Calculations on YMgPd₅Si₂ (P4/mmm, No. 123) with r²SCAN yield a formation energy from the elements of -0.76 eV/atom.

Calculations on FeNi₂Au (Immm, No. 71) with r²SCAN yield a formation energy from the elements of -0.07 eV/atom.